First-principles data

According to r²SCAN, GdYbAl6 [I4mm] has a total magnetic moment of 0.00 μB/formula unit.
At the r²SCAN level, hexagonal ScMg4Al3B16 [P6/mmm, No. 191] shows a total magnetic moment of 0.00 μB/formula unit.
According to r2SCAN+rVV10, Tl4V2O7 [P-3m1] has a total magnetic moment of 0.00 μB/formula unit.
According to r2SCAN+rVV10, rhombohedral Y6TaO12 [R-3, No. 148] has a total magnetic moment of 1.00 μB/formula unit.
According to r²SCAN, Na3BaYbN [P3m1] (remark: the magnetic order is undecided) has a total magnetic moment of 0.19 μB/formula unit.
At the r²SCAN level, monoclinic ScVC [C2/m, No. 12] shows a total magnetic moment of 0.00 μB/formula unit.
According to r²SCAN, HfHg [Pm-3m] has a total magnetic moment of 0.00 μB/formula unit.
According to vdW-DF-cx, monoclinic Ba2Mn2Ni2Sb3As [C2, No. 5] (remark: another spin order may be lower) has a total magnetic moment of 6.33 μB/formula unit.